1. Fe₂SrO₆ (P3̄1m, trigonal): GGA-PBEsol (remark: not the ground state) lowest ω_opt(Γ) (< 0 if imaginary) 90.87 cm⁻¹
2. YLaO₂Se (P2₁/m, monoclinic): HSE clamped-ion dielectric permittivity ε(∞) 4.75, n 2.18, double refraction 0.106, R (below Eg) 0.138, electronic polarizability αe 13.5 Å³ per formula unit
3. CuAg₃Cl₄ (I4̄2m, tetragonal), (100)-plane biaxial strain: +3.6%: GGA-PBEsol E(ε) − E(0) 1.940 meV atom⁻¹, ⟨σ∥⟩ (tension positive) 0.386 GPa
4. CaKCsH₄ (I4mm, tetragonal): PET-OMAD-S+D3(BJ) (machine-learned potential) G_VRH 13.22 GPa, E_Hill 32.28 GPa, single-crystal elastic constant C11 45.41 GPa, single-crystal elastic constant C12 7.90 GPa, single-crystal elastic constant C13 6.82 GPa, single-crystal elastic constant C33 40.18 GPa
5. sapphire (Al₂O₃), C–N complex (CAl–NO): HSE (remark: C_Al–N_O(+4) has rearranged away from the named sites) total magnetic moment in charge state +4 0 Bohr magnetons
6. Rb2Cd2BiAs (P4mm): r2SCAN+rVV10 energy spacing of the two uppermost valence bands 0.00 eV
7. I-42d AgGaSe2(101) on I-42d MgGeP2(101), fit 2: r2SCAN+rVV10 (remark: this method missed its lab check) band offset VBM(AgGaSe₂) − VBM(MgGeP₂) 0.26 eV, band offset CBM(AgGaSe₂) − CBM(MgGeP₂) -0.61 eV
8. Sc₆PS₄ (Cmcm, orthorhombic): r²SCAN unscreened intraband plasma energy 2.28 eV, minimum unscreened plasma energy over polarizations 2.12 eV, lowest plasmon frequency 18.58 eV, plasmonic quality factor −ε1/ε2 at 633 nm 0.51, fraction of incident sunlight absorbed by an opaque specimen 45 %, daylight transmission at 10 nm thickness 51 %
9. Sc4SeO2 (R-3m): GGA-PBEsol enthalpy of formation -2.15 eV/atom
10. Ta₆MnC₃S₆ (C2/m, monoclinic): r²SCAN elastic tensor component C44 45.9 GPa, elastic tensor component C55 45.8 GPa, elastic tensor component C66 104 GPa, elastic tensor component C15 6.4 GPa, elastic tensor component C25 -6.0 GPa, elastic tensor component C35 0.1 GPa
11. Al₄GaNi₅ (P4/mmm, tetragonal): r²SCAN elastic tensor component C11 226 GPa, elastic tensor component C12 153 GPa, elastic tensor component C13 154 GPa, elastic tensor component C33 227 GPa, elastic tensor component C44 127 GPa, elastic tensor component C66 129 GPa
12. stannite-type InMn₂CuSe₄: GGA-PBEsol cell volume per atom 23.5 A^3/atom
13. Mg6ZnVO8 (P4/mmm): r2SCAN+U minimum zinc–oxygen bond distance d_min 2.09 Å, minimum magnesium–oxygen bond distance d_min 2.11 Å, minimum vanadium–oxygen bond distance d_min 2.12 Å
14. GaSrAs (Pnma, orthorhombic): r2SCAN+rVV10 density of states at the Fermi level 0.048 per eV per atom
15. Li₂Eu₂Te₂HF (P4̄m2, tetragonal), 1/1 superlattice: mBEEF net spin moment 1.75 μB per atom
16. CrV₃Ti₂ (R3̄m, rhombohedral): r²SCAN titanium 3d occupation number per atom 2.8, titanium 3d band centre (filled states only, Fermi level at zero) -0.98 eV, vanadium 3d occupation number per atom 4.0, vanadium 3d band centre (filled states only, Fermi level at zero) -1.31 eV, chromium 3d occupation number per atom 5.3, chromium 3d band centre (filled states only, Fermi level at zero) -1.45 eV